Simulation summary

Rb₂HfCl₄Br₂ (I4/mmm) by DFT-r2SCAN → volume of the conventional unit cell 561.8 Å³, number of atoms in the cell 18, volume per atom 31.21 Å³
ordered ZnSn₀.₅Ge₀.₅N₂ (Pc) by PET-OMat-S+D3(BJ) (machine-learned potential) → volume of the conventional unit cell (16 atoms) 200.3 Å³
AgSe (R3̄m) by r²SCAN+D4 → volume of the conventional unit cell (hexagonal axes, Z = 6) 297.4 Å³
NaGaGeO₄ (I4̄) by DFT (LDA) (remark: doubtful: it relaxed to a cell whose proportions differ from the given one's by over 8%) → volume of the conventional unit cell 188.6 Å³, number of atoms in the cell 14